## chalcopyrite CuAlSe2 (I-42d)
r2SCAN+D3(BJ)-ATM results
unit cell volume (16 atoms): 341.6 Å³

## cubic Fe (No. 225)
DFT-PBE results
remark: doubtful
cell volume V (4 atoms): 41.37 Å³

## hexagonal strontium nickel antimonide (SrNiSb) (No. 194)
r2SCAN+rVV10 results
unit-cell volume: 149.7 Å³
number of formula units Z: 2
volume per atom: 24.95 Å³

## trigonal lithium indium telluride (LiInTe₂) (No. 156)
WC results
unit-cell volume (4 atoms): 116.9 Å³

## NbPt6Sn (P4/mmm)
DFT-PBEsol results
conventional cell volume: 126.3 Å³
number of atoms in the cell: 8

## Na4BaAs2 (R-3m)
SevenNet-l3i5 (machine-learned potential) results
unit-cell volume (hexagonal axes, Z = 3): 581.9 Å³

## α-Hg2MoO4 (C2/c)
r2SCAN+rVV10 results
unit-cell volume (28 atoms): 446.6 Å³

## rhombohedral CClN (No. 160)
rVV10 results
volume of the conventional unit cell (hexagonal axes): 172.0 Å³
number of formula units Z: 3
volume per atom: 19.11 Å³

## orthorhombic Sr-La compound SrLa (No. 65)
PET-MAD-S 1.6 (machine-learned potential) results
volume of the unit cell (Z = 2): 170.3 Å³
volume per atom: 42.57 Å³

## C16H11ClO (P1)
r2SCAN+D3(BJ) results
unit cell volume (29 atoms): 287.4 Å³

## V2Ir3Al (P4/mmm)
mBEEF results
conventional cell volume: 79.54 Å³
number of formula units Z: 1
volume per atom: 13.26 Å³

## tetragonal zinc rhodium silicide (ZnRhSi₂) (No. 129)
DFT-HSE06 results
volume of the conventional unit cell (Z = 2): 116.0 Å³